DFT results

rVV10 run on InNbO₃ (indium niobium oxide) in No. 148, freestanding sheet, layer count 1 finished: energy of formation = -2.23 eV/atom
optB88-vdW run on Ba₂CoZnO₂S₂ in No. 156 (remark: doubtful: it includes the strain energy of another functional's geometry) finished: energy of formation = -1.95 eV/atom
DFT (r2SCAN) run on MgCrB4 in Pbam finished: energy of formation = -0.29 eV/atom
HSEsol run on Sr₇PdGa₁₆Te₁₆Se₁₆ in No. 5 finished: energy of formation = -0.95 eV/atom
HSE06+D3(BJ) run on Ti₃SeS₅ in No. 157 finished: energy of formation = -1.54 eV/atom
DFT (r2SCAN) run on PdAsSe in Pca21 finished: energy of formation = -0.38 eV/atom
r2SCAN+U run on CoGa₂TiO₆ (cobalt gallium titanium oxide) in No. 73 finished: energy of formation = -2.27 eV/atom
r2SCAN+rVV10 run on La₆SbAs₃Te₂ in No. 12 finished: energy of formation = -1.84 eV/atom
hybrid DFT (HSE06) run on Mn4Al4SiGe3 in I4mm (remark: doubtful) finished: energy of formation = -0.09 eV/atom
r2SCAN+rVV10 run on Sc₄Se₅ (scandium selenide) in No. 87 finished: energy of formation = -1.96 eV/atom
DFT (r2SCAN) run on Rh₂ZnIn intermetallic in No. 225 finished: energy of formation = -0.51 eV/atom
DFT (r2SCAN) run on Ga₅Al₃N₄P₄ in No. 160 finished: energy of formation = -0.49 eV/atom